Computed values

| Crystal | Space group | Method | Shear modulus (Hill average) [GPa] | Young's modulus (Hill average) [GPa] | Elastic constant C11 [GPa] | Elastic constant C12 [GPa] | Elastic constant C13 [GPa] | Elastic constant C33 [GPa] |
|---|---|---|---|---|---|---|---|---|
| Zr2Nb4C3 | P-3m1 | PET-OMAD-S (machine-learned potential) | 56.55 | 152.0 | 312.5 | 91.82 | 91.84 | 286.2 |
| ScTiCu4 | P4/mmm | PET-OMat-S (machine-learned potential) | 47.56 | 125.6 | 145.3 | 120.1 | 83.03 | 188.4 |
| MoWRu6Ge8 | R3 | MACE-MPA-0 (machine-learned potential) | 84.47 | 218.1 | 280.7 | 111.9 | 105.1 | 369.4 |
| CaTlSbCl6 | P312 | SevenNet-l3i5 (machine-learned potential) | 3.37 | 9.25 | 23.85 | 14.77 | 7.79 | 12.30 |